Simulation summary

formula, symmetry, case, method, remark, result
triclinic C7H8N2O8, P-1, -, HSE06, -, calculated band gap 4.0 eV
SrPd2P2, I4/mmm, "neutral Sr vacancy, Sr-rich", r2SCAN, -, defect formation energy 3.6 eV
amorphous Al49Y29Hf22 oxide, -, -, r2SCAN+rVV10, a learned potential made the glass, mass per unit volume 5.37 g/cc
tetragonal La2TaRh3As4, P-4m2, -, r2SCAN, -, EFG tensor eigenvalue Vzz for La -1.35 ×10²¹ V/m²; ηQ(La) 0.03; modulus of the lanthanum nuclear quadrupole coupling e²Qq/h 6.74 MHz; highest zero-field quadrupole resonance frequency of the La nuclei 1.44 MHz; EFG tensor eigenvalue Vzz for Ta 6.20 ×10²¹ V/m²; ηQ(Ta) 0.00